Simulation summary

Q: What does r²SCAN give for FeNi14P [P4/mmm]?
A: The Fermi-level DOS projected onto Fe 3d orbitals (per eV per Fe atom) is 0.41, the Fermi-level DOS projected onto Ni 3d orbitals (per eV per Ni atom) is 1.14 and the Fermi-level DOS projected onto P 3p orbitals (per eV per P atom) is 0.27.

Q: What does r²SCAN give for U3Ni4P4 [Immm]?
A: The Fermi-level DOS projected onto U 6d orbitals (per eV per U atom) is 0.45, the Fermi-level DOS projected onto U 5f orbitals (per eV per U atom) is 1.88, the Fermi-level DOS projected onto Ni 3d orbitals (per eV per Ni atom) is 0.47 and the Fermi-level DOS projected onto P 3p orbitals (per eV per P atom) is 0.17.

Q: What does r²SCAN give for BaCu2As2 [P4/nmm]?
A: The Fermi-level DOS projected onto Ba 5d orbitals (per eV per Ba atom) is 0.16, the Fermi-level DOS projected onto Cu 3d orbitals (per eV per Cu atom) is 0.21, the Fermi-level DOS projected onto As 4s orbitals (per eV per As atom) is 0.025 and the Fermi-level DOS projected onto As 4p orbitals (per eV per As atom) is 0.51.

Task: estimate the r²SCAN result for D022 VAl3 [I4/mmm].
Answer: Fermi-level DOS projected onto V 3d orbitals (per eV per V atom) 0.60 and Fermi-level DOS projected onto Al 3p orbitals (per eV per Al atom) 0.018